We ran mBEEF on CN4Ru4Ta (space group P3m1) (lattice fixed to that of TaMo4CN4) and found that its theoretical energy gap is 0.00 eV.
When the zinc beryllium selenide Zn2BeSe3 (space group P31) (start: r²SCAN) is calculated with GW (G₀W₀@r2SCAN), the theoretical energy gap is 3.58 eV.